{"compound": "Sr2NiCu", "space_group": "P63/mmc", "system": "(0001) surface", "method": "DFT (r2SCAN)", "remark": "on (0001), N next to Sr, H to Ni and Sr", "r²SCAN barrier height ΔE‡ for dissociating adsorbed NH3 [eV]": 0.92, "r2SCAN activation energy for NH3 dissociation from the gas phase [eV]": 0.37, "E_ads(dissociated NH3, adjacent fragments, r2SCAN) [eV]": -0.99, "transition-state energy E_TS for dissociative adsorption of NH3 (r²SCAN) [eV]": 0.365}